DFT results

HfBi2 [I4/mcm] was studied in r2SCAN+rVV10, where its states at Fermi level with spin-orbit coupling equals 0.44 per eV per atom.